Computed values

Cu3Au-type ZnPt$_3$ | PBEsol + spin-orbit coupling | SC transition temperature (mu star = 0.10): 3.0 K | SC transition temperature (mu star = 0.16): 1.3 K
orthorhombic Ba-Rh-In compound BaRhIn$_2$ [Cmcm] | DFT (r2SCAN) | SC transition temperature (mu star = 0.10): 0.29 K | SC transition temperature (mu star = 0.16): 0.00 K